Task: estimate the r²SCAN result for pyrite-type cobalt phosphosulfide.
Answer: formation enthalpy -0.59 eV/atom

Q: What does r2SCAN+rVV10 give for Br2 Ce1 I4 K2 (C2/m, #12)?
A: The formation enthalpy is -1.60 eV/atom.

Q: What does LDA give for Cu1 Fe1 Sb1 (P4/nmm, #129) (remark: doubtful: it includes the strain energy of another functional's geometry)?
A: The formation enthalpy is 0.10 eV/atom.

Task: estimate the r²SCAN result for Bi1 Cl1 O3 Se1 (Pnma, #62).
Answer: formation enthalpy -1.10 eV/atom

Q: What does r2SCAN+rVV10 give for indium(III) selenide (In2Se3) (Cc, #9)?
A: The formation enthalpy is -0.67 eV/atom.
Measurements on In2Se3 (hexagonal) find a formation enthalpy of -343 kJ/mol.

Q: What does LAK give for tetragonal iron telluride?
A: The formation enthalpy is -0.12 eV/atom.

Q: What does r²SCAN give for F8 Rb2 Zn3 (C2/m, #12)?
A: The formation enthalpy is -2.72 eV/atom.

Q: What does WC give for As2 Be2 Mg1 (P-3m1, #164) (remark: doubtful: it includes the strain energy of another functional's geometry)?
A: The formation enthalpy is -0.36 eV/atom.

Task: estimate the HSE06+D3 result for F8 O1 P1 Sb1 (P2_1/c, #14).
Answer: formation enthalpy -2.45 eV/atom

Q: What does r²SCAN give for Ag1 Al4 Cu1 Si2 Sr2 (C2, #5)?
A: The formation enthalpy is -0.34 eV/atom.

Q: What does r2SCAN+U give for Sr2UF8 (C2/m)?
A: The formation enthalpy is -4.16 eV/atom.

Q: What does r²SCAN give for Co3 Sn1 Zn2 (P-3m1, #164)?
A: The formation enthalpy is 0.09 eV/atom.

Task: estimate the r2SCAN+rVV10 result for C21H14N2O3 (P2_1, #4).
Answer: formation enthalpy -0.09 eV/atom

Task: estimate the optB86b-vdW result for rocksalt zirconium nitride (Fm-3m, #225).
Answer: formation enthalpy -1.97 eV/atom
Experiment gives it a formation enthalpy of -365.5 kJ/mol (298 K).

Task: estimate the r²SCAN result for chalcopyrite zinc silicon arsenide.
Answer: formation enthalpy -0.28 eV/atom
As measured, it has a formation enthalpy of -92.9 kJ/mol, or -0.241 eV/atom.

Task: estimate the optB88-vdW result for Hf2 In1 Te4 (P2/m, #10) (remark: doubtful: it includes the strain energy of another functional's geometry).
Answer: formation enthalpy -0.70 eV/atom

Q: What does r2SCAN+rVV10 give for Ag1 B1 Se2 (I-42d, #122)?
A: The formation enthalpy is -0.13 eV/atom.

Q: What does r²SCAN give for Ga4 Ru1 Y1 (Pmma, #51)?
A: The formation enthalpy is -0.56 eV/atom.

Task: estimate the LDA result for Co2 Ge1 Si2 W1 (P4mm, #99) (remark: doubtful: it includes the strain energy of another functional's geometry).
Answer: formation enthalpy -0.17 eV/atom

Q: What does r²SCAN give for Pd2 S4 U1 (I4_1/a, #88)?
A: The formation enthalpy is -1.04 eV/atom.

Task: estimate the r²SCAN result for antimony tetroxide (SbO2) (Cm, #8) (spin polarization neglected).
Answer: formation enthalpy -1.34 eV/atom
When Sb2O4 (phase not stated) is measured, the formation enthalpy is -907.5 kJ/mol (298 K).

Q: What does vdW-DF-C09 give for InN (F-43m)?
A: The formation enthalpy is -0.17 eV/atom.
In the lab, InN (P63mc) shows a formation enthalpy of -4.8 kcal/mol (298 K).

Q: What does r2SCAN+U give for Br2 Na1 O2 U1 (Amm2, #38)?
A: The formation enthalpy is -2.49 eV/atom.

Task: estimate the RPA@r2SCAN result for Mg2 N4 Si1 Ti1 (Pmn2_1, #31).
Answer: formation enthalpy -1.26 eV/atom